First-principles data

DFT-PBEsol predicts that PtZn3SiS2 (R-3m) has a unit cell volume (hexagonal axes, Z = 3) of 352.5 Å³.
DFT-PBE predicts that tetragonal In (I4/mmm, No. 139) has a volume of the conventional unit cell (2 atoms) of 54.99 Å³ and a volume per atom of 27.50 Å³.
DFT-r2SCAN predicts that trigonal Ba2FeOsO6 (P-3m1, No. 164) has a unit cell volume (30 atoms) of 402.9 Å³.
DFT-r2SCAN predicts that orthorhombic Hf5TiPdSb (Pmm2, No. 25) has a cell volume (8 atoms) of 159.9 Å³.
PET-OMat-S (machine-learned potential) predicts that BaCu2In (R-3m) has a unit cell volume (hexagonal axes) of 304.0 Å³, a number of formula units Z of 3 and a volume per atom of 25.34 Å³.
DFT-r2SCAN predicts that monoclinic Sc6O5N (C2/m, No. 12) has a cell volume (Z = 2) of 265.4 Å³.
DFT-PBEsol gives epsilon-Cu3Sn (Pmmn) a conventional cell volume (Z = 2) of 111.1 Å³.
DFT-PBEsol gives tetragonal CaGa2Se4 (I422, No. 97) a unit cell volume of 340.0 Å³ and a number of atoms in the cell of 14.
PET-OMAD-S (machine-learned potential) predicts that orthorhombic YGa (Cmcm, No. 63) has a unit-cell volume of 185.0 Å³, a number of atoms in the cell of 8 and a volume per atom of 23.13 Å³.
DFT-r2SCAN predicts that orthorhombic Ag6Au5Ga (Immm, No. 71) has a volume of the unit cell of 414.2 Å³, a number of atoms in the cell of 24 and a volume per atom of 17.26 Å³.
MEAM (force field) predicts that Fe7Mn3 (P3m1) has a volume of the unit cell of 119.4 Å³, a number of formula units Z of 1 and a volume per atom of 11.94 Å³.
PET-OMat-S (machine-learned potential) predicts that rhombohedral Nb5Re2 (R-3m, No. 166) has a cell volume V (hexagonal axes) of 361.6 Å³ and a number of formula units Z of 3.